Calculated properties

Task: estimate the r²SCAN result for NaLi2PO4 (space group Pnma).
Answer: elastic constant (C11) 96.9 GPa, elastic constant (C12) 67.2 GPa, elastic constant (C13) 19.0 GPa, elastic constant (C22) 158 GPa, elastic constant (C23) 52.6 GPa and elastic constant (C33) 123 GPa